* AuPt$_{4}$Mg$_{5}$(1 0 1) slab (P4/mmm, tetragonal), MgPt termination above MgPt and MgAu: r²SCAN outward relaxation of surface Mg atoms relative to the slab center -0.04 Å, outward relaxation of surface Pt atoms relative to the slab center -0.25 Å
* Al$_{3}$Cu$_{2}$Ca$_{2}$(2 0 -1) slab (C2/m, monoclinic), half a layer of Ca termination above Al: r²SCAN outward relaxation of surface Ca atoms relative to the slab center -0.12 Å
* ZnTiN2 (P3m1), (11-20) surface, ending in ZnTiN2 over ZnTiN2: r²SCAN outward relaxation of surface Zn atoms relative to the slab center 0.10 Å, outward relaxation of surface Ti atoms relative to the slab center -0.26 Å, outward relaxation of surface N atoms relative to the slab center 0.00 Å
* Nb2Cr2C3 (C2/m), (001) surface, ending in Cr over C: r²SCAN outward relaxation of surface Cr atoms relative to the slab center 0.01 Å
* Sc$_{4}$Te$_{5}$Se(0 0 1) slab (C2/m, monoclinic), half a layer of Te termination above Te and Sc: r2SCAN+rVV10 outward relaxation of surface Te atoms relative to the slab center -0.13 Å
* inverse perovskite PbBa$_{3}$O(1 1 0) slab, half a layer of Ba termination above BaPbO: r2SCAN+rVV10 outward relaxation of surface Ba atoms relative to the slab center -0.39 Å
* Ti$_{3}$CN$_{2}$(0 1 1) slab (Immm, orthorhombic), half a layer of Ti termination above N, Ti and C: r²SCAN outward relaxation of surface Ti atoms relative to the slab center -0.18 Å
* B2 GaCo(1 1 0) slab, GaCo termination above GaCo: r²SCAN outward relaxation of surface Co atoms relative to the slab center -0.02 Å, outward relaxation of surface Ga atoms relative to the slab center 0.09 Å